Simulation summary

ordered Hf0.5Zr1.5Pd in P4mm by r²SCAN+SOC => formation energy -0.51 eV per atom
Sr2GeSb2 in P21/c by r²SCAN+rVV10 => formation energy -0.89 eV per atom